First-principles data

formula	theory	net moment per formula unit [μB]
cubic perovskite FeO₃Sr	r²SCAN	3.92